Calculated properties

Crystal & Symmetry & Functional & Phonon entropy at 50 K [J/(mol K)] & Phonon entropy at 100 K [J/(mol K)] & Phonon entropy at 200 K [J/(mol K)] & Phonon entropy at 298 K [J/(mol K)] & Phonon entropy at 600 K [J/(mol K)] & Phonon entropy at 1000 K [J/(mol K)] & measured \\
\hline
monoclinic SrGa$_2$O$_4$ & #14 & r2SCAN meta-GGA & 13.3 & 44.8 & 104.3 & 153.3 & 258.3 & 343.7 & - \\
Sb2Se3 & C2/m & r2SCAN+rVV10 & 40.0 & 96.0 & 171.5 & 219.5 & 305.0 & 368.5 & Sb2Se3 (Pnma): standard entropy = 211.4 J/(mol K) (298 K) \\
orthorhombic C$_6$H$_{14}$Cl$_4$N$_4$ & #58 & r2SCAN+rVV10 & 31 & 95 & 213 & 311 & 552 & 795 & - \\
monoclinic Bi$_4$O$_3$(BO$_3$)$_2$ & #14 & r2SCAN meta-GGA & 45 & 123 & 255 & 357 & 572 & 750 & - \\
K2AlF5 & P4/mmm & r2SCAN meta-GGA & 22.4 & 68.0 & 148.0 & 210.4 & 336.0 & 435.2 & - \\
monoclinic ZnTi(BO$_3$)$_2$ & #14 & r2SCAN meta-GGA & 6 & 29 & 88 & 143 & 273 & 388 & - \\
double perovskite La$_2$MgRhO$_6$ & - & r2SCAN meta-GGA & 14 & 54 & 139 & 212 & 366 & 489 & - \\
Sr2InRh3O8 & R3m & r2SCAN meta-GGA & 25 & 78 & 189 & 287 & 500 & 671 & - \\
cubic Cu$_2$O(SeO$_3$) & - & r2SCAN meta-GGA & 14.0 & 45.5 & 105.7 & 155.4 & 261.1 & 345.8 & - \\
orthorhombic Ti$_2$VO$_6$ & #58 & r2SCAN+U & 5.4 & 26.1 & 85.5 & 144.0 & 275.4 & 384.3 & - \\
monoclinic PaCl$_5$ & #15 & r2SCAN+rVV10 & 48.6 & 104.4 & 184.8 & 239.4 & 340.2 & 415.8 & - \\
P3N3Cl3F3 & Cmc21 & r2SCAN+rVV10 & 52 & 108 & 200 & 274 & 439 & 578 & - \\
Zn3Ta2O8 & C2/c & r2SCAN meta-GGA & 23 & 77 & 182 & 272 & 465 & 624 & - \\
monoclinic Na$_2$Er$_2$B$_2$TeO$_{10}$ & #14 & r2SCAN meta-GGA & 20 & 80 & 206 & 313 & 549 & 748 & - \\
3R-MoTe$_2$ & #160 & r2SCAN+rVV10 & 12.6 & 37.8 & 78.6 & 105.9 & 156.6 & 194.7 & MoTe2 (P63/mmc): standard entropy = 115.27 J/(mol K) \\
KCaF3 & Pnma & r2SCAN meta-GGA & 15.5 & 49.0 & 108.5 & 151.5 & 233.5 & 296.5 & - \\
CdBeS2 & Pna21 & r2SCAN meta-GGA & 11.6 & 32.0 & 71.2 & 102.0 & 165.2 & 214.8 & - \\
tetragonal BeSnSb$_2$ & #122 & r2SCAN+rVV10 & 20.8 & 53.2 & 102.0 & 136.0 & 201.6 & 251.6 & - \\
Na4PbGe2S6 & C2 & r2SCAN meta-GGA & 52 & 156 & 325 & 441 & 658 & 822 & - \\
CuZn2GaS4 & I-42m & r2SCAN meta-GGA & 24.0 & 74.4 & 165.6 & 233.6 & 365.6 & 465.6 & - \\
tetragonal ZrGa & #141 & r2SCAN meta-GGA & 4.6 & 19.6 & 46.2 & 64.4 & 98.2 & 123.6 & - \\
huntite-type GdAl$_3$(BO$_3$)$_4$ & - & r2SCAN meta-GGA & 10 & 42 & 138 & 238 & 488 & 712 & - \\
tetragonal Al$_2$CrS$_4$ & #82 & r2SCAN meta-GGA & 16.8 & 53.2 & 123.9 & 179.9 & 291.2 & 378.7 & - \\
monoclinic LaYO$_2$(O$_2$) & #8 & r2SCAN meta-GGA & 7.2 & 30.0 & 84.0 & 128.4 & 221.4 & 295.2 & - \\